We ran r2SCAN meta-GGA on ScPd4Ga3 in R-3m, no. 166 and found that its ΔEf is -0.73 eV per atom.
We ran r²SCAN+U on Li3CoMnAlMo2O8 in C222, no. 21 and found that its G is 88 GPa and its modulus of elasticity in tension is 222 GPa.
We ran HSE06 + spin-orbit coupling on p-type carriers in CaSn2O5 in P-1, no. 2 and found that its highest power factor normalised by the relaxation time at room temperature is 17 ×10¹⁰ W/(m K² s), its highest power factor normalised by the relaxation time at 600 K is 20 ×10¹⁰ W/(m K² s) and its highest power factor normalised by the relaxation time at 900 K is 19 ×10¹⁰ W/(m K² s).
When a substitutional Lu impurity at the Sr site in α-Sr2VO4 (1 out of 10) is calculated with r²SCAN+D3(BJ), the DOS near EF (about ±0.4 eV) is 0.223 states/eV per atom, the spin polarisation in the vicinity of the Fermi level is 96.00 %, the total magnetic moment per cell is 6 μ_B and the highest spin magnetic moment among all atomic sites is 1.173 μ_B.